First-principles data

Boltzmann equation in r2SCAN+rVV10 run on chalcopyrite SnCdAs2 (#122) (remark: without scattering by electrons) finished: anisotropy factor κ_lat(max)/κ_lat(min) at T = 300 K from the BTE with the r2SCAN meta-GGA = 1.00, smallest eigenvalue of the κL tensor at 300 K (r2SCAN-BTE) = 7.97 W m⁻¹ K⁻¹, direction-averaged lattice contribution to the thermal conductivity at 300 K from Boltzmann transport theory at the r2SCAN level = 7.97 W m⁻¹ K⁻¹, orientationally averaged lattice contribution to the thermal conductivity for a crystallite size of 20 nm at 300 K (vdW-corrected r2SCAN) = 1.67 W m⁻¹ K⁻¹; vs experimental value: thermal conductivity 4 W/(m K) (298 K)
Boltzmann equation in r2SCAN run on LaCrO3 (Pnma) (remark: without scattering by spins) finished: anisotropy factor κ_lat(max)/κ_lat(min) at T = 300 K from the BTE with the r2SCAN meta-GGA = 1.36, smallest eigenvalue of the κL tensor at 300 K (r2SCAN-BTE) = 4.79 W m⁻¹ K⁻¹, direction-averaged lattice contribution to the thermal conductivity at 300 K from Boltzmann transport theory at the r2SCAN level = 5.89 W m⁻¹ K⁻¹, mean phonon thermal conductivity κph at 300 K and 20 nm grain size calculated with the r2SCAN functional = 2.63 W m⁻¹ K⁻¹; vs experimental value: thermal conductivity 0.04 W/(cm K) (perovskite)